{"formula": "β-lithium orthophosphate", "sg": "Pmn21", "case": "H interstitial (H(i))", "xc": "the study of a defect (r2SCAN, against HSE06's band edges)", "defect formation energy (DFE) with EF at the center of the band gap, under defect-favoring growth conditions [eV]": 2.39}
{"formula": "wurtzite zinc monoselenide", "sg": "P63mc", "case": "Te incorporated on the Se sublattice (Te(Se))", "xc": "the study of a defect (r2SCAN, against HSE06's band edges)", "defect formation energy (DFE) with EF at the center of the band gap, under defect-favoring growth conditions [eV]": 0.20}